First-principles data

formula	space group	system	functional	remark	result
Sc2AgGa3	Pmm2	-	r²SCAN	-	shear modulus G 56.1 GPa; Young's modulus E 140 GPa; Poisson's ratio 0.25; density ρ 6.26 g/cm^3; bulk modulus (K) 89.6 GPa
Cs1 F4 K1 Rb2	Imm2	on the lattice of CsRb2AgF4	SG4	-	average high-frequency dielectric constant 2.213; long-wavelength index of refraction (isotropic average) 1.488
Se2 Sn1 Zr1	R-3m	-	r2SCAN+rVV10	-	Re(ε) at 633 nm 0.79; imaginary permittivity ε″ at 633 nm 13
As1 Ga1 Na1	C2/m	-3% biaxial strain in the (001) plane, other dimensions held	PET-OMat-S (machine-learned potential)	-	softest optical mode frequency at q = 0 (negative if unstable) 76.61 cm⁻¹
K1 Li1 Rb1 Sb1	F-43m	-	PET-OMat-S+D3(BJ) (machine-learned potential)	-	softest optical mode frequency at q = 0 (negative if unstable) -76.70 cm⁻¹
Ag1 Cu2 Nb1 Se4	P-42m	-	r2SCAN and r2SCAN+rVV10	signs depend on the cell's orientation	lattice-mediated part of the Pockels coefficient r41 -0.21 pm/V; lattice-mediated part of the Pockels coefficient r63 -0.19 pm/V
Hf0.6Ba0.35Sc0.05O1.625 glass	-	-	r2SCAN+rVV10	a learned potential made the glass; this method failed its lab check; its conductivities tend to be low	Allen-Feldman thermal conductivity at room temperature 0.602 W m-1 K-1; thermal diffusivity a (T = 300 K) 0.285 mm²/s
cubic LiCl (100) deposited on InSe (0001) (P63/mmc)	-	-	r2SCAN+rVV10 with HSE06 band edges	-	band offset VBM(LiCl) − VBM(InSe) -2.28 eV; band offset CBM(LiCl) − CBM(InSe) 4.50 eV
Ca2 In1 Mo1 O6	P21/c	-	r2SCAN+U	-	band gap pressure coefficient -4.5 meV/GPa; computed band gap volume deformation potential 0.72 eV; computed dE_g^dir/d ln V 0.75 eV; logarithmic derivative of the magnetic moment with respect to volume 0.27; bulk modulus (K) 160 GPa
Fe1 Ni1 O12 Ta4	Cmmm	-	r2SCAN+U shifted to the HSE06 gap	-	long-wavelength limit of the optical refractive index n∞ 2.24; clamped-ion dielectric permittivity ε(∞) 5.03; index of refraction n for 589 nm light 2.33; birefringence in the long-wavelength limit 0.097; optical birefringence at 589 nm 0.113; direct absorption edge (α = 1 μm⁻¹) 2.93 eV
CaScTa2O3N3	R3	-	HSE06, of the electrons alone, at long wavelengths	-	double refraction 0.231; optical refractive index 2.494
Ge1 Pd1 S2 Se1	C2/m	-	LDA	-	me* 0.36 mₑ